r²SCAN run on tetragonal ScNi8 (space group I4/mmm, tetragonal) finished: unscreened plasma energy of free electrons = 4.31 eV, lowest plasmon = 11.01 eV, plasmonic quality −ε1/ε2 at 633 nm = 0.27, sunlight absorbed by an opaque piece = 35 %, daylight through a 10 nm film = 20 %, width of hyperbolic range = 0.00 eV
r²SCAN run on Au7Zn3Ga (space group C2/m) finished: field gradient Vzz (Ga) = 13.4 ×10²¹ V/m², field gradient's asymmetry (Ga) = 0.62, quadrupole coupling size (Ga) = 55.3 MHz, highest NQR line (Ga) = 29.4 MHz
r2SCAN+rVV10 shifted to the HSE06 gap run on trigonal PbUTaS6 (space group P-31c, trigonal) finished: refractive index at 589 nm (across c) = 4.10, refractive index at 589 nm (along c) = 4.28
r2SCAN + spin-orbit coupling run on Hf3Co2In3 (space group P-62m) finished: orbital moments (spins along c, Co) = 0.060 μB, orbital moments (spins along a, Co) = 0.075 μB
r²SCAN run on Bi2Te3, neutral point defect v(Te) (site 3 of 3) in a sheet, cell size N_atoms = 30 finished: electron affinity = 4.1 eV
r²SCAN run on orthorhombic YNiGe3 (space group Cmmm, orthorhombic), (131) slab, top layer NiGe3, then 2 Y finished: surface energy = 1.1 J/m²
r²SCAN run on rhombohedral Mg3TaRh4 (space group R-3m, rhombohedral) finished: resistivity at 300 K = 10 μΩ cm
r²SCAN run on tetragonal GdCoSi3 (space group I4mm, tetragonal), (001) slab, top layer Co, then 2 Si and, on the other side, top layer Gd, then Si finished: mean surface energy = 1.89 J/m², mean tensile surface stress averaged over directions = 0.4 N/m
r²SCAN run on tetragonal YTi2Ge2 (space group I4/mmm, tetragonal) finished: mean spins with what they induce (Ti) = 0.90 μB
r²SCAN run on rhombohedral Ba2Mg(BO3)2 (space group R-3m, rhombohedral) finished: density = 5.05 g/cm³, energy above competing phases = -32 meV/atom, cohesive energy = 6.22 eV/atom
r2SCAN+rVV10 run on monoclinic KTaS4 (space group C2/c, monoclinic) finished: energy above hull = 49 meV/atom, cohesive energy = 4.66 eV/atom, density = 3.75 g/cm³, formation energy with spin-orbit coupling = -1.059 eV/atom
r²SCAN run on tetragonal Cu2NiSi (space group I-4m2, tetragonal) finished: unscreened plasma energy of free electrons = 7.24 eV, least unscreened plasma energy over polarisations = 6.98 eV, lowest plasmon = 18.72 eV, plasmonic quality −ε1/ε2 at 633 nm = 0.28, sunlight absorbed by an opaque piece = 34 %, daylight through a 10 nm film = 33 %
r2SCAN + spin-orbit coupling run on monoclinic Na(C2H5O2N)(NO3) (space group Cc, monoclinic), hole carriers finished: Seebeck coefficient at 600 K (doping 1e+18 per cm³) = 735 μV/K, Seebeck coefficient at 600 K (doping 1e+19 per cm³) = 536 μV/K, Seebeck coefficient at 600 K (doping 1e+20 per cm³) = 338 μV/K, Seebeck coefficient at 600 K (doping 1e+21 per cm³) = 138 μV/K
r²SCAN run on W2O3(PO4)2 (space group Pnma), at 300 K finished: frequency below which heat is carried (50%) = 59 cm-1, frequency below which heat is carried (90%) = 244 cm-1
r2SCAN+U run on monoclinic Mn2CrO4 (space group C2/c, monoclinic) finished: rms displacement at 298 K (O, a) = 0.072 Å, rms displacement at 298 K (O, b) = 0.074 Å, rms displacement at 298 K (O, c) = 0.074 Å
r²SCAN run on monoclinic Rb3Sn2(SO4)2Cl3 (space group C2/m, monoclinic) finished: formation energy = -1.8 eV per atom